Q: What does PET-OMat-S (machine-learned potential) give for AuBi₂LaZn (P3m1)?
A: The shear modulus (VRH average) is 16.89 GPa, the aggregate Young's modulus Y (VRH) is 44.57 GPa, the elastic stiffness c11 is 74.02 GPa, the elastic stiffness c12 is 31.99 GPa, the elastic stiffness c13 is 28.46 GPa and the elastic stiffness c33 is 51.15 GPa.

Task: estimate the SevenNet-0 (machine-learned potential) result for LaPt₃Zn₂ (P6/mmm).
Answer: shear modulus (VRH average) 36.32 GPa, aggregate Young's modulus Y (VRH) 101.0 GPa, elastic stiffness c11 209.0 GPa, elastic stiffness c12 134.4 GPa, elastic stiffness c13 117.1 GPa and elastic stiffness c33 225.0 GPa

Q: What does PET-OMAD-S (machine-learned potential) give for Ba₂BiBr (R3̄m) (cell parameters taken from Ba₂BiI)?
A: The shear modulus (VRH average) is 8.66 GPa, the aggregate Young's modulus Y (VRH) is 21.24 GPa, the elastic stiffness c11 is 30.75 GPa, the elastic stiffness c12 is 10.93 GPa, the elastic stiffness c13 is 6.48 GPa and the elastic stiffness c33 is 15.57 GPa.

Task: estimate the PET-OMAD-S (machine-learned potential) result for HfV3In2C2 (P3m1).
Answer: shear modulus (VRH average) 85.14 GPa, aggregate Young's modulus Y (VRH) 212.0 GPa, elastic stiffness c11 243.9 GPa, elastic stiffness c12 71.08 GPa, elastic stiffness c13 93.23 GPa and elastic stiffness c33 244.9 GPa

Task: estimate the DFT-PBEsol result for In5AsSb4 (Imm2).
Answer: shear modulus (VRH average) 21.56 GPa, aggregate Young's modulus Y (VRH) 55.72 GPa, VRH Poisson's ratio 0.292, hardness (Vickers, empirical estimate) 3.255 GPa, longitudinal wave speed cL in a polycrystal 3.599 km/s and isotropic aggregate VS 1.950 km/s

Task: estimate the PET-OMAD-S (machine-learned potential) result for AgCd₄LaMg (P4/mmm).
Answer: shear modulus (VRH average) 20.95 GPa, aggregate Young's modulus Y (VRH) 55.42 GPa, elastic stiffness c11 85.04 GPa, elastic stiffness c12 20.49 GPa, elastic stiffness c13 45.65 GPa and elastic stiffness c33 79.78 GPa

Task: estimate the PET-MAD-S 1.6 (machine-learned potential) result for H₂I₄KTl (I422).
Answer: shear modulus (VRH average) 6.17 GPa, aggregate Young's modulus Y (VRH) 15.93 GPa, elastic stiffness c11 24.96 GPa, elastic stiffness c12 12.64 GPa, elastic stiffness c13 7.84 GPa and elastic stiffness c33 14.28 GPa

Q: What does BEEF-vdW give for dipotassium monoxide (K₂O) (Pnma)?
A: The shear modulus (VRH average) is 10.35 GPa, the aggregate Young's modulus Y (VRH) is 26.78 GPa, the VRH Poisson's ratio is 0.294, the longitudinal wave speed cL in a polycrystal is 3.865 km/s and the isotropic aggregate VS is 2.089 km/s.

Task: estimate the MACE-MPA-0 (machine-learned potential) result for CrN₇Ti₄Zr₂ (I4/mmm) (remark: not the ground state).
Answer: shear modulus (VRH average) 109.2 GPa, aggregate Young's modulus Y (VRH) 282.9 GPa, elastic stiffness c11 392.6 GPa, elastic stiffness c12 181.4 GPa, elastic stiffness c13 132.0 GPa and elastic stiffness c33 403.4 GPa

Q: What does HSE12s give for AlCoMnRh (F4̄3m) (remark: doubtful)?
A: The shear modulus (VRH average) is 59.50 GPa, the aggregate Young's modulus Y (VRH) is 154.5 GPa, the elastic stiffness c11 is 175.7 GPa, the elastic stiffness c12 is 103.3 GPa, the elastic stiffness c44 is 83.07 GPa and the VRH Poisson's ratio is 0.298.

Task: estimate the PET-OMat-S (machine-learned potential) result for Fe₅In₄Mn (P4/mmm).
Answer: shear modulus (VRH average) 30.31 GPa, aggregate Young's modulus Y (VRH) 81.14 GPa, elastic stiffness c11 108.0 GPa, elastic stiffness c12 87.92 GPa, elastic stiffness c13 73.75 GPa and elastic stiffness c33 84.99 GPa

Q: What does SevenNet-l3i5 (machine-learned potential) give for In₂SSeTe (Cc)?
A: The shear modulus (VRH average) is 7.27 GPa, the aggregate Young's modulus Y (VRH) is 18.60 GPa, the VRH Poisson's ratio is 0.279, the longitudinal wave speed cL in a polycrystal is 2.380 km/s, the isotropic aggregate VS is 1.317 km/s and the Debye characteristic temperature from elastic data is 131.0 K.

Task: estimate the PET-OMAD-S (machine-learned potential) result for Al₄As₂PSb (Pmm2).
Answer: shear modulus (VRH average) 34.53 GPa, aggregate Young's modulus Y (VRH) 88.10 GPa, VRH Poisson's ratio 0.276, hardness (Vickers, empirical estimate) 5.213 GPa, longitudinal wave speed cL in a polycrystal 5.558 km/s and isotropic aggregate VS 3.092 km/s

Task: estimate the DFT-PBEsol result for N₂OTi₂ (I4/mmm).
Answer: shear modulus (VRH average) 43.84 GPa, aggregate Young's modulus Y (VRH) 121.7 GPa, elastic stiffness c11 220.7 GPa, elastic stiffness c12 187.3 GPa and elastic stiffness c13 137.5 GPa

Q: What does DFT-PBEsol give for CaH₄Mg₃N₄ (P2)?
A: The shear modulus (VRH average) is 27.72 GPa, the aggregate Young's modulus Y (VRH) is 73.51 GPa, the frequency of the highest optical mode at Γ in the computed cell is 3153 cm⁻¹, the VRH Poisson's ratio is 0.326, the longitudinal wave speed cL in a polycrystal is 6.831 km/s and the isotropic aggregate VS is 3.470 km/s.

Q: What does PET-OMat-S (machine-learned potential) give for Cs2SnH6 (Fm-3m)?
A: The shear modulus (VRH average) is 5.57 GPa, the aggregate Young's modulus Y (VRH) is 14.21 GPa, the elastic stiffness c11 is 17.52 GPa, the elastic stiffness c12 is 7.09 GPa, the elastic stiffness c44 is 5.82 GPa and the VRH Poisson's ratio is 0.276.